Simulation summary

r2SCAN+rVV10 run on Rb2CsH3 [P-3m1] finished: formation energy from the elements = -0.28 eV/atom